DFT results

When gamma-MgH2 is calculated with r2SCAN, the unit-cell volume (12 atoms) is 118.6 Å³.
We ran HSE06 on ScIr2Ga2 (space group I4/mmm) and found that its unit-cell volume (10 atoms) is 169.4 Å³.
We ran r2SCAN on hexagonal MgTaN2 (space group #194) and found that its unit cell volume (Z = 2) is 82.64 Å³.
We ran PBEsol on triclinic CsYIn2I2Br4 (space group #1) and found that its unit cell volume (10 atoms) is 382.1 Å³.